Simulation summary

Formula  Space group  Functional  Remark  Result
Cd3HgS4  No. 215  DFT-LDA  -  unit cell volume (8 atoms) 193.2 Å³
RuCd2  No. 140  PET-OMat-S (machine-learned potential)  -  unit cell volume (12 atoms) 236.8 Å³; volume per atom 19.73 Å³
V5Cr3  No. 123  r2SCAN meta-GGA  -  cell volume V (8 atoms) 101.0 Å³
Ba4RhTi3O12  No. 156  r2SCAN meta-GGA  -  unit-cell volume 796.2 Å³; number of formula units Z 3; volume per atom 13.27 Å³
Ge2MoO7  No. 14  r2SCAN+rVV10  -  cell volume V 404.8 Å³; number of atoms in the cell 40
SnSi3C  No. 44  r2SCAN+SOC  -  unit cell volume 367.1 Å³; number of formula units Z 4
K4NaAlO4  No. 23  r2SCAN meta-GGA  -  unit cell volume 343.8 Å³; number of formula units Z 2
LaAlIn2O6  R-3  r2SCAN meta-GGA  -  unit cell volume (hexagonal axes) 417.5 Å³; number of formula units Z 3
Pd5SnAs  P4/mmm  PET-MAD-S 1.6 (machine-learned potential)  -  unit-cell volume 113.8 Å³; number of formula units Z 1
ZrNCl (zirconium nitride chloride)  No. 166  PET-OMat-S+D3(BJ) (machine-learned potential)  -  cell volume V (hexagonal axes) 308.6 Å³; number of formula units Z 6; volume per atom 17.15 Å³
In3Li5O4  No. 12  GGA-PBE  -  unit cell volume (24 atoms) 341.5 Å³
NiCu9  No. 187  EAM (force field)  -  unit cell volume (Z = 1) 118.9 Å³; volume per atom 11.89 Å³
Mg2OSe  No. 59  r2SCAN meta-GGA  -  cell volume 120.6 Å³; number of atoms in the cell 8; volume per atom 15.08 Å³
gray arsenic  -  rev-vdW-DF2  -  unit cell volume (hexagonal axes) 131.7 Å³; number of atoms in the cell 6; volume per atom 21.94 Å³
Ba2AuAl3  No. 69  r2SCAN meta-GGA  -  conventional cell volume (48 atoms) 1462 Å³
La2Lu4IrTe2  Amm2  GGA-PBEsol  -  conventional cell volume 468.8 Å³; number of formula units Z 2; volume per atom 26.05 Å³
SrZnAl2  Cmcm  r2SCAN meta-GGA  -  unit cell volume 364.0 Å³; number of formula units Z 4; volume per atom 22.75 Å³
B4N3Sb  No. 25  GFN1-xTB (tight binding)  -  cell volume (8 atoms) 67.49 Å³
InCl  Pnma  GGA-PBE  -  unit cell volume (8 atoms) 250.0 Å³
BaGeV2O8  No. 164  CHGNet 0.3.0 (machine-learned potential)  -  unit cell volume 192.4 Å³; number of atoms in the cell 12
LuInV2O8  No. 82  r2SCAN-L  -  unit cell volume (24 atoms) 270.2 Å³; volume per atom 11.26 Å³
PVO4  No. 65  r2SCAN meta-GGA  not the ground state; doubtful  unit cell volume 104.6 Å³; number of formula units Z 2; volume per atom 8.720 Å³
ZrMoO5  I4mm  GGA-PBEsol  -  cell volume V (Z = 2) 270.5 Å³
Li16Tl15AgZn16S32  No. 1  r2SCANh  -  unit-cell volume 1674 Å³; number of atoms in the cell 80